HgInPSe [No. 160] by r2SCAN+rVV10 => zz component of the Se electric-field-gradient tensor in its principal axis system 8.03 ×10²¹ V/m², EFG asymmetry parameter η at the Se site 0.00
AgInCr2O8·2H2O [No. 2] by r2SCAN meta-GGA => zz component of the Cr electric-field-gradient tensor in its principal axis system -0.93 ×10²¹ V/m², EFG asymmetry parameter η at the Cr site 0.70, unsigned quadrupole coupling constant (QCC) of Cr 3.38 MHz, highest-frequency Cr NQR line 1.82 MHz
VMnCo4Si2 [No. 166] by r2SCAN meta-GGA => zz component of the V electric-field-gradient tensor in its principal axis system -0.55 ×10²¹ V/m², EFG asymmetry parameter η at the V site 0.00, unsigned quadrupole coupling constant (QCC) of V 0.693 MHz, highest-frequency V NQR line 0.149 MHz, zz component of the Mn electric-field-gradient tensor in its principal axis system 0.65 ×10²¹ V/m², EFG asymmetry parameter η at the Mn site 0.00
BiFeF6 [No. 148] by r2SCAN+U => zz component of the Bi electric-field-gradient tensor in its principal axis system -3.01 ×10²¹ V/m², EFG asymmetry parameter η at the Bi site 0.11, unsigned quadrupole coupling constant (QCC) of Bi 30.8 MHz, highest-frequency Bi NQR line 5.12 MHz, zz component of the Fe electric-field-gradient tensor in its principal axis system -0.56 ×10²¹ V/m², EFG asymmetry parameter η at the Fe site 0.02
Sr3Cu2Al2 [No. 57] by r2SCAN meta-GGA => zz component of the Cu electric-field-gradient tensor in its principal axis system 6.40 ×10²¹ V/m², EFG asymmetry parameter η at the Cu site 0.14, unsigned quadrupole coupling constant (QCC) of Cu 34.0 MHz, highest-frequency Cu NQR line 17.1 MHz
CoV2S4 [No. 12] by r2SCAN meta-GGA => zz component of the Co electric-field-gradient tensor in its principal axis system 6.09 ×10²¹ V/m², EFG asymmetry parameter η at the Co site 0.44, unsigned quadrupole coupling constant (QCC) of Co 61.8 MHz, highest-frequency Co NQR line 13.0 MHz, zz component of the V electric-field-gradient tensor in its principal axis system 2.52 ×10²¹ V/m², EFG asymmetry parameter η at the V site 0.80
Y3RuBr3 [P21/m] by r2SCAN+rVV10 => zz component of the Ru electric-field-gradient tensor in its principal axis system -16.1 ×10²¹ V/m², EFG asymmetry parameter η at the Ru site 0.20, unsigned quadrupole coupling constant (QCC) of Ru 179 MHz, highest-frequency Ru NQR line 53.3 MHz
cesium zirconate [No. 63] by r2SCAN meta-GGA => zz component of the Cs electric-field-gradient tensor in its principal axis system -5.89 ×10²¹ V/m², EFG asymmetry parameter η at the Cs site 0.51, unsigned quadrupole coupling constant (QCC) of Cs 0.489 MHz, highest-frequency Cs NQR line 0.102 MHz, zz component of the Zr electric-field-gradient tensor in its principal axis system -6.20 ×10²¹ V/m², EFG asymmetry parameter η at the Zr site 1
Ag3In [No. 194] by r2SCAN meta-GGA => zz component of the Ag electric-field-gradient tensor in its principal axis system 1.00 ×10²¹ V/m², EFG asymmetry parameter η at the Ag site 0.75, zz component of the In electric-field-gradient tensor in its principal axis system -0.48 ×10²¹ V/m², EFG asymmetry parameter η at the In site 0.00, unsigned quadrupole coupling constant (QCC) of In 8.91 MHz, highest-frequency In NQR line 1.48 MHz
thallium metaphosphate [No. 114] by r2SCAN meta-GGA => zz component of the P electric-field-gradient tensor in its principal axis system -7.97 ×10²¹ V/m², EFG asymmetry parameter η at the P site 0.64
Zr2ZnN [No. 63] by r2SCAN meta-GGA => zz component of the Zn electric-field-gradient tensor in its principal axis system 4.89 ×10²¹ V/m², EFG asymmetry parameter η at the Zn site 0.24, unsigned quadrupole coupling constant (QCC) of Zn 14.4 MHz, highest-frequency Zn NQR line 4.28 MHz, zz component of the N electric-field-gradient tensor in its principal axis system -1.59 ×10²¹ V/m², EFG asymmetry parameter η at the N site 0.11
RaLaF5 [C2/c] by r2SCAN meta-GGA => zz component of the Ra electric-field-gradient tensor in its principal axis system 12.1 ×10²¹ V/m², EFG asymmetry parameter η at the Ra site 0.78, zz component of the La electric-field-gradient tensor in its principal axis system 9.94 ×10²¹ V/m², EFG asymmetry parameter η at the La site 0.37, unsigned quadrupole coupling constant (QCC) of La 49.5 MHz, highest-frequency La NQR line 10.5 MHz